An Y substitutional on La in a-O-La-Al (20 at.% La and 20 at.% Al, balance O) was studied in HSE06 (remark: this method missed its lab check; a learned potential made the glass; only 2 of 6 sites gave a value), where its standard deviation over sites of the vertical level above valence band (charge +1 to 0) equals 0.74 eV.
Within HSE06, Cl in an interstitial position in a-O-Sn (33.3 at.% Sn, balance O) (remark: this method missed its lab check; a learned potential made the glass) is found to have a standard deviation over sites of the vertical level above valence band (charge -1 to 0) of 0.22 eV.
An O interstitial in a-O-La-Hf (18.2 at.% La and 18.2 at.% Hf, balance O) was studied in HSE06 (remark: this method missed its lab check; a learned potential made the glass; only 3 of 6 sites gave a value), where its standard deviation over sites of the vertical level above valence band (charge -2 to -1) equals 0.04 eV.
A Nb substitutional on Hf in a-O-Hf-Si (16.7 at.% Hf and 16.7 at.% Si, balance O) was studied in HSE06 (remark: this method missed its lab check; a learned potential made the glass; often inside a band), where its standard deviation over sites of the vertical level above valence band (charge 0 to -1) equals 0.22 eV.
A Sn substitutional on Al in a-O-Al (40 at.% Al, balance O) was studied in HSE06 (remark: this method missed its lab check; a learned potential made the glass), where its standard deviation over sites of the vertical level above valence band (charge +1 to 0) equals 0.33 eV, its standard deviation over sites of the vertical level above valence band (charge 0 to +1) equals 0.41 eV, its standard deviation over sites of the vertical level above valence band (charge 0 to -1) equals 0.28 eV and its standard deviation over sites of the vertical level above valence band (charge -1 to 0) equals 0.45 eV.
S on O's site in amorphous HfAl2O5 was studied in HSE06 (remark: this method missed its lab check; a learned potential made the glass; only 2 of 6 sites gave a value), where its standard deviation over sites of the vertical level above valence band (charge +1 to +2) equals 0.19 eV and its standard deviation over sites of the vertical level above valence band (charge -1 to 0) equals 0.53 eV.
Within HSE06, an Y substitutional on Zr in a-O-Zr (33.3 at.% Zr, balance O) (remark: this method missed its lab check; a learned potential made the glass; only 3 of 6 sites gave a value) is found to have a standard deviation over sites of the vertical level above valence band (charge 0 to -1) of 0.18 eV.
A Gd substitutional on In in a-O-In (40 at.% In, balance O) was studied in HSE06 (remark: this method missed its lab check; a learned potential made the glass), where its standard deviation over sites of the vertical level above valence band (charge +1 to 0) equals 0.48 eV.
A Zn substitutional on Ge in a-O-Ge (33.3 at.% Ge, balance O) was studied in HSE06 (remark: this method missed its lab check; a learned potential made the glass; only 3 of 6 sites gave a value), where its standard deviation over sites of the vertical level above valence band (charge -1 to 0) equals 0.03 eV.
An O interstitial in a-O-Zn-Sn (20 at.% Zn and 20 at.% Sn, balance O) was studied in HSE06 (remark: this method missed its lab check; a learned potential made the glass; often inside a band), where its standard deviation over sites of the vertical level above valence band (charge +1 to 0) equals 0.36 eV and its standard deviation over sites of the vertical level above valence band (charge -1 to -2) equals 0.29 eV.
Ru in an interstitial position in a-O-Hf (33.3 at.% Hf, balance O) was studied in HSE06 (remark: this method missed its lab check; a learned potential made the glass), where its standard deviation over sites of the vertical level above valence band (charge +4 to +3) equals 0.36 eV, its standard deviation over sites of the vertical level above valence band (charge +3 to +4) equals 0.25 eV, its standard deviation over sites of the vertical level above valence band (charge +3 to +2) equals 0.22 eV, its standard deviation over sites of the vertical level above valence band (charge +2 to +3) equals 0.32 eV, its standard deviation over sites of the vertical level above valence band (charge +2 to +1) equals 0.71 eV and its standard deviation over sites of the vertical level above valence band (charge +1 to +2) equals 0.19 eV.
A N substitutional on O in a-O-Ga (40 at.% Ga, balance O) was studied in HSE06 (remark: this method missed its lab check; a learned potential made the glass; only 3 of 6 sites gave a value), where its standard deviation over sites of the vertical level above valence band (charge -1 to 0) equals 0.43 eV.